Simulation summary

GeC (P3m1), cell parameters taken from SiC | DSH | theoretical electronic band gap 2.97 eV